Computed values

Sn2Pt9Cr [P4/mmm, tetragonal] by r²SCAN => volume of the unit cell 189.8 Å³, number of atoms in the cell 12
IrPd3Ga4 [R3] by r²SCAN => unit cell volume (hexagonal axes) 351.1 Å³, number of atoms in the cell 24
PdPt4Cd4 [I4/mmm] by r²SCAN => unit-cell volume 302.2 Å³, number of formula units Z 2, volume per atom 16.79 Å³
ordered Ga0.25Al0.75As0.25Sb0.75 [R3m, rhombohedral] by GGA-PBE => unit cell volume (hexagonal axes) 683.1 Å³, number of atoms in the cell 24
type-I clathrate Cu3Ba4Si20 by r²SCAN => unit cell volume 1106 Å³, number of formula units Z 2
PrRh2Si2 [I4/mmm] by SevenNet-l3i5 (machine-learned potential) => conventional cell volume (10 atoms) 174.3 Å³
Pb3O2Br2 [Pnma, orthorhombic] by r2SCAN+rVV10 => unit cell volume 703.4 Å³, number of formula units Z 4, volume per atom 25.12 Å³
brannerite-type Ti2UO6 by GGA-PBEsol => cell volume V (Z = 2) 218.1 Å³
SnNF [P-3m1, trigonal] by vdW-DF-cx => volume of the conventional unit cell 99.12 Å³, number of atoms in the cell 6, volume per atom 16.52 Å³
Al2Ga2ScLu3O12 [R3, rhombohedral] by GGA-PBE => unit cell volume (hexagonal axes, Z = 3) 657.3 Å³
Sr2La2Ag2SeS5 [Cm] by PET-OMAD-S (machine-learned potential) => cell volume V 594.8 Å³, number of formula units Z 2
Sn11RhGe3SbO32 [Fmm2, orthorhombic] by r²SCAN => conventional cell volume 2198 Å³, number of atoms in the cell 192
ZrSi [F-43m, cubic] by PET-MAD-S 1.6 (machine-learned potential) => unit cell volume (Z = 4) 219.0 Å³, volume per atom 27.37 Å³
RhLaBa2O6 [C2/m, monoclinic] by MACE-MPA-0 (machine-learned potential) => cell volume V (Z = 2) 322.3 Å³
Zr2S [P63/mmc, hexagonal] by GFN1-xTB (tight binding) => conventional cell volume 148.8 Å³, number of formula units Z 2
Sc3ZrN [R-3m] by r²SCAN => volume of the conventional unit cell (hexagonal axes) 1148 Å³, number of atoms in the cell 60